Within r²SCAN, Al3HfTi3 in P63/m is found to have an energy of formation of -0.36 eV per atom.